DFT results

α-quartz silica, silver hopping between interstitial positions, 1+ charge state by RPA+ on r2SCAN's orbitals (remark: this method missed its lab check) -> E_m along [0 0 1] 0.07 eV
gallium nitride, aluminum hopping between interstitial positions, 1+ charge state by RPA+ on HSE06's orbitals (remark: this method missed its lab check) -> energy barrier for diffusion within the (0 0 1) plane 1.47 eV
orthorhombic disilicon dinitride oxide, argon hopping between interstitial positions, neutral charge state by CCSD(T) embedded in RPA+ (remark: this method missed its lab check) -> E_m along [0 0 1] 0.80 eV
gallium arsenide, diffusion of arsenic-site nitrogen via arsenic vacancies, 1+ charge state by r²SCAN -> three-dimensional migration energy 2.67 eV, energy of the highest saddle point for an impurity jump 2.67 eV
CaYCuTe2S (Cmcm), Cu migration by the vacancy mechanism, charge: 1, path: the easiest by r2SCAN on a learned potential's paths -> E_m 0.63 eV
BiGa8As7 (F-43m), gallium hopping between interstitial positions, ion charge: 3, path: the easiest by r2SCAN on a learned potential's paths -> E_m 0.86 eV
famatinite Cu3SbS4 (I-42m), copper hopping between interstitial positions, path: the easiest by r2SCAN on a learned potential's paths -> E_m 0.20 eV
zinc-blende ZnS, nickel hopping between interstitial positions, neutral charge state by HSE06 -> three-dimensional migration energy 0.72 eV